Computed values

PBE+D3 gives Ba₂HgGa₂O₆ [R-3m, No. 166] a volume of the conventional unit cell (hexagonal axes, 33 atoms) of 588.4 Å³. MS2 predicts that tellurium [C2/m, No. 12] has a volume of the unit cell of 185.1 Å³ and a number of atoms in the cell of 6. EAM (force field) predicts that TiCu₂ [P6/mmm, No. 191] has a conventional cell volume (Z = 1) of 42.07 Å³. DFT (LDA) gives MgCuIn [Pnma] a unit cell volume (12 atoms) of 211.3 Å³ and a volume per atom of 17.61 Å³. r2SCAN+U+rVV10 gives SrV₂F₁₂ [C2/c, No. 15] a unit cell volume (120 atoms) of 1559 Å³ and a volume per atom of 12.99 Å³. r2SCAN+D3(BJ)-ATM predicts that ScPdCuGe2 [I-4m2] has a cell volume V (Z = 2) of 162.3 Å³. DFT (r2SCAN) predicts that Be₇HgPo₈ [C2, No. 5] has a volume of the unit cell (32 atoms) of 854.7 Å³ and a volume per atom of 26.71 Å³. DFT (r2SCAN) predicts that KGe₃N₃ [C2/m, No. 12] has a cell volume (28 atoms) of 467.3 Å³ and a volume per atom of 16.69 Å³. r2SCAN+D3(BJ)-ATM gives magnesium ditelluride [Pnnm, No. 58] a unit cell volume of 179.9 Å³ and a number of formula units Z of 2. DFT (PBEsol) predicts that ordered InP₀.₅Sb₀.₅ [R3m, No. 160] has a unit-cell volume (hexagonal axes, 12 atoms) of 358.3 Å³. PET-OMat-S (machine-learned potential) predicts that Rh2CuAl [Fm-3m] has a conventional cell volume (16 atoms) of 212.6 Å³. SevenNet-0 (machine-learned potential) gives Mg₃Ru₂PtSn₃ [P-62m, No. 189] a cell volume (Z = 1) of 162.2 Å³. rev-vdW-DF2 gives yttrium hexaboride [Pm-3m, No. 221] a volume of the conventional unit cell of 68.31 Å³, a number of atoms in the cell of 7 and a volume per atom of 9.759 Å³. DFT (r2SCAN) predicts that Ca3Ti3Cu4 [Amm2] has a volume of the unit cell (40 atoms) of 878.8 Å³. DFT (PBEsol) predicts that In₂HfSiO₇ [Cm, No. 8] has a volume of the conventional unit cell (Z = 2) of 297.5 Å³ and a volume per atom of 13.52 Å³. DFT (LDA) predicts that sodium germyl [R3m, No. 160] has a cell volume (hexagonal axes) of 206.5 Å³ and a number of formula units Z of 3. r2SCANh predicts that RbRu(CO3)2 [R-3] has a unit cell volume (hexagonal axes) of 392.7 Å³ and a number of atoms in the cell of 30. SevenNet-0 (machine-learned potential) predicts that RuCo [R-3m] (remark: not the ground state) has a conventional cell volume (hexagonal axes) of 74.60 Å³, a number of formula units Z of 3 and a volume per atom of 12.43 Å³. DFT (PBEsol) gives TlNaZn₃O₄ [Cm, No. 8] a cell volume (18 atoms) of 248.6 Å³. DFT (r2SCAN) gives half-Heusler YAuSn a conventional cell volume (Z = 4) of 300.5 Å³ and a volume per atom of 25.04 Å³. DFT (r2SCAN) predicts that CrNiC [Pnma, No. 62] has a volume of the conventional unit cell of 225.1 Å³ and a number of formula units Z of 8. r2SCAN+rVV10 gives TiMnAuP [Amm2, No. 38] a cell volume V (8 atoms) of 127.0 Å³. DFT (r2SCAN) predicts that MgZn2-type DyMg₂ has a volume of the conventional unit cell of 309.1 Å³ and a number of atoms in the cell of 12. DFT (PBEsol) gives Hf₅Ge₃ [P6₃/mcm, No. 193] a unit cell volume (Z = 2) of 296.4 Å³. DFT (PBEsol) gives Li8HfO6 [R-3] a unit cell volume (hexagonal axes) of 393.1 Å³ and a number of formula units Z of 3. DFT (LDA) predicts that rutile tin(IV) oxide [P4₂/mnm, No. 136] has a unit cell volume of 71.25 Å³, a number of atoms in the cell of 6 and a volume per atom of 11.88 Å³. hybrid DFT (HSE06) predicts that In₃P₂As [C222, No. 21] has a volume of the unit cell (Z = 4) of 638.1 Å³. DFT (r2SCAN) gives AuCu3-type YbSn₃ a unit-cell volume (Z = 1) of 102.7 Å³. r2SCAN+rVV10 predicts that La₄Pd₃Te₈ [P-4m2, No. 115] has a unit cell volume (15 atoms) of 406.2 Å³. DFT (r2SCAN) gives Ta₃Si [Pm-3m, No. 221] a cell volume V of 66.88 Å³, a number of atoms in the cell of 4 and a volume per atom of 16.72 Å³. DFT (r2SCAN) predicts that Mn₃Zn₁₁ [Immm, No. 71] has a unit cell volume of 410.5 Å³ and a number of atoms in the cell of 28. DFT (r2SCAN) gives CaSnSe₂ [R-3m, No. 166] a volume of the conventional unit cell (hexagonal axes) of 327.0 Å³, a number of atoms in the cell of 12 and a volume per atom of 27.25 Å³.